Calculated properties

Calculations on Ba2Zn2Se3S [C2/m] with r²SCAN yield an energy relative to the Pm order of 0.988 meV/atom.